r²SCAN predicts that CoHC₅O₄ [C2/m] has an electron effective mass at 2° from the normal to the ab plane of 1.3 m₀, an effective electron mass in the b direction of 1.4 m₀ and a conduction-band effective mass at 2° from the a axis of 1.8 m₀.